Simulation summary

MgSc2In (Pmmm, No. 47)
functional: PET-OMat-S (machine-learned potential)
cell volume V (Z = 1): 91.36 Å³

EuMn2Sb2 (P3m1, No. 156)
functional: AM05+U
cell volume (Z = 1): 127.2 Å³

AgHg2BSe4 (I-4, No. 82)
functional: r2SCANh
conventional cell volume: 383.7 Å³
number of formula units Z: 2

Y2NiCu (Amm2)
functional: SCAN+rVV10
volume of the unit cell: 163.0 Å³
number of formula units Z: 2
volume per atom: 20.37 Å³

K2PaUSe4 (P2/m)
functional: r2SCAN+rVV10
volume of the conventional unit cell (8 atoms): 233.9 Å³
volume per atom: 29.24 Å³

SnMn4Se2Te3 (I-4m2, No. 119)
functional: r2SCAN
volume of the conventional unit cell: 631.9 Å³
number of formula units Z: 2
volume per atom: 31.60 Å³

C8H3BrO4Zn (P21/c, No. 14)
functional: r2SCAN+rVV10
unit cell volume: 812.6 Å³
number of atoms in the cell: 68

Pb2CdTeO6 (P21/c, No. 14)
functional: r2SCAN
unit-cell volume: 283.2 Å³
number of formula units Z: 2

Ni3AuC (Pm-3m, No. 221)
functional: r2SCAN+rVV10
cell volume V: 55.02 Å³
number of atoms in the cell: 5

Pb3GeSi10 (R3m, No. 160)
functional: r2SCAN
cell volume V (hexagonal axes, Z = 3): 1009 Å³

C7H8CuIN2O2 (P-1, No. 2)
functional: r2SCAN+rVV10
volume of the unit cell: 445.2 Å³
number of atoms in the cell: 42

TiZrN2 (P-6m2)
functional: PBEsol
cell volume V: 42.20 Å³
number of formula units Z: 1

HfP2 (Pnma, No. 62)
functional: r2SCAN
conventional cell volume: 196.7 Å³
number of atoms in the cell: 12
volume per atom: 16.39 Å³

Bi31CrO32Se16 (Cmm2, No. 35)
functional: r2SCAN
unit-cell volume (160 atoms): 2976 Å³

Al5NP4 (I-4)
functional: PBEsol
volume of the unit cell: 357.5 Å³
number of atoms in the cell: 20

RuAl2 (Fddd, No. 70)
functional: HSEsol
volume of the conventional unit cell (Z = 8): 321.7 Å³